ScRhCuAu (Pmmm)
functional: r2SCAN+SOC
conventional cell volume: 60.70 Å³
number of atoms in the cell: 4

monoclinic BiO(IO₃) (P2₁, no. 4)
functional: r2SCAN
volume of the unit cell (Z = 2): 201.2 Å³
volume per atom: 16.77 Å³

monoclinic Cr₂V₂O₂(BO₄)(PO₄) (C2, no. 5)
functional: r2SCANh
volume of the conventional unit cell (Z = 2): 325.4 Å³

tetragonal K₄Mg₄Sb₃As (I4mm, no. 107)
functional: PBEsol
volume of the unit cell: 724.1 Å³
number of atoms in the cell: 24

orthorhombic Ca₄MgTe₅ (Immm, no. 71)
functional: PBEsol
conventional cell volume: 602.2 Å³
number of atoms in the cell: 20

rhombohedral Ca₂IrAl (R3m, no. 160)
functional: r2SCAN
unit cell volume (hexagonal axes, 12 atoms): 345.7 Å³
volume per atom: 28.81 Å³

monoclinic NaPaBr₄ (C2/m, no. 12)
functional: r2SCAN+rVV10
cell volume (12 atoms): 380.3 Å³
volume per atom: 31.69 Å³

BaPd2SnAs (P4/nmm)
functional: r2SCAN
volume of the unit cell: 225.1 Å³
number of atoms in the cell: 10
volume per atom: 22.51 Å³

rhombohedral BaLaNO (R3m, no. 160)
functional: HSE06
unit-cell volume (hexagonal axes): 236.9 Å³
number of atoms in the cell: 12

Sn3Sb2O8F2 (P21/c)
functional: HSE06+D3
conventional cell volume: 393.0 Å³
number of atoms in the cell: 30
volume per atom: 13.10 Å³

orthorhombic Cd₃Zn₂Se₂S₂Te (Imm2, no. 44)
functional: optPBE-vdW
unit-cell volume: 540.7 Å³
number of formula units Z: 2

Pb2CdS3 (Imm2)
functional: PBEsol
unit cell volume (12 atoms): 291.5 Å³

cubic MgScCu₂ (Fm3̄m, no. 225)
functional: SevenNet-l3i5 (machine-learned potential)
unit-cell volume: 257.0 Å³
number of formula units Z: 4
volume per atom: 16.06 Å³

tetragonal W₃MoO₁₂ (I4mm, no. 107)
functional: PET-OMat-S (machine-learned potential)
cell volume (32 atoms): 458.3 Å³
volume per atom: 14.32 Å³

orthorhombic YbMgGe (Pnma, no. 62)
functional: r2SCAN
unit-cell volume (12 atoms): 267.5 Å³
volume per atom: 22.29 Å³

tetragonal CdGeBi₂ (I4̄2d, no. 122)
functional: r2SCAN
volume of the conventional unit cell: 557.4 Å³
number of atoms in the cell: 16
volume per atom: 34.84 Å³

AgCuZrS3 (Pmma)
functional: HSE06
cell volume V (12 atoms): 240.8 Å³

hexagonal InGa₂As₃ (P6₃mc, no. 186)
functional: PBE
conventional cell volume: 308.6 Å³
number of atoms in the cell: 12

Sc4AlInN6 (Pm)
functional: PBEsol
unit-cell volume: 131.4 Å³
number of atoms in the cell: 12

monoclinic Sr₂RuFeO₆ (C2/m, no. 12)
functional: HSE06
unit-cell volume: 240.3 Å³
number of atoms in the cell: 20

orthorhombic TiMoN (Imma, no. 74)
functional: r2SCAN
cell volume: 143.8 Å³
number of atoms in the cell: 12

orthorhombic Rb₂Mg₅P₄ (Cmcm, no. 63)
functional: r2SCAN
volume of the conventional unit cell (Z = 4): 1033 Å³

triclinic Sn₂Ta₂O₇ (P1, no. 1)
functional: r2SCAN+rVV10
cell volume: 470.9 Å³
number of atoms in the cell: 33
volume per atom: 14.27 Å³

trigonal HgTe (P3̄m1, no. 164)
functional: rev-vdW-DF2
cell volume V: 137.4 Å³
number of formula units Z: 2

Ni3Ag2Bi (P-6m2)
functional: r2SCAN
unit cell volume (6 atoms): 100.8 Å³

monoclinic Li₃FeAl₂O₆ (C2/m, no. 12)
functional: r2SCAN+U
conventional cell volume: 201.6 Å³
number of atoms in the cell: 24

cubic Ta₃Co₂₀B₆ (Fm3̄m, no. 225)
functional: PBE
cell volume V: 1170 Å³
number of formula units Z: 4
volume per atom: 10.09 Å³

orthorhombic Ti₃Pt₂NiGe₃ (Imm2, no. 44)
functional: PBEsol
volume of the unit cell: 295.5 Å³
number of formula units Z: 2

tetragonal PtPdAgAl (P4mm, no. 99)
functional: r2SCAN
volume of the conventional unit cell: 60.53 Å³
number of atoms in the cell: 4

tetragonal Ti₆ReMoNi₄ (I4/mmm, no. 139)
functional: r2SCAN
unit cell volume: 337.6 Å³
number of atoms in the cell: 24

cubic InN (F4̄3m, no. 216)
functional: PET-MAD-S 1.6 (machine-learned potential)
conventional cell volume (Z = 4): 124.7 Å³

In3B2P4Sb (R3m)
functional: PET-OMat-S (machine-learned potential)
cell volume (hexagonal axes, Z = 3): 605.7 Å³
volume per atom: 20.19 Å³